First-principles data

formula; symmetry; theory; remark; result
tetragonal Zn₄SiGeSe₈; I4̄; optPBE-vdW; doubtful: it includes the strain energy of another functional's geometry; ΔH_mix relative to Zn₂SiSe₄ (I4̄2d) and Zn₂GeSe₄ (I4̄2d) 1.123 meV/atom
cubic TbHg (100)/cubic ZnSe (100) interface; -; r²SCAN+rVV10; this method failed a lab check: work of separation; work of separation per unit area 2.64 J/m^2
trigonal K₃DyV₂O₈; P3̄m1; GW (G₀W₀@r²SCAN); 4f levels left out; calculated electronic band gap 6.0 eV
La2MnSnSe5; Cmc21; r2SCAN meta-GGA; -; "Néel transition temperature 37 K; molecular-field ordering temperature 209 K; Curie–Weiss θ -225 K; energy span of the magnon dispersion 23 meV; fastest spin-wave speed 15 km s⁻¹"